Calculated properties

r2SCAN meta-GGA predicts that TaInF₆(112̄0) surface (R3̄, no. 148) has a surface energy γ of 0.10 J m-2.

r2SCAN meta-GGA gives Nb2CrCo3 (R-3m) a computed band gap of 0.00 eV.

r2SCAN meta-GGA gives CdGaSiN3 (Cc) a median ħω of optical transitions of 8.191 eV.

r2SCAN meta-GGA predicts that RuZnLaBaO₆ (P1, no. 1) has a mean Bader charge on barium atoms of 1.58 e, a mean Bader charge on lanthanum atoms of 2.17 e, a mean Bader charge on zinc atoms of 1.40 e, a mean Bader charge on ruthenium atoms of 2.06 e and a mean Bader charge on oxygen atoms of -1.20 e.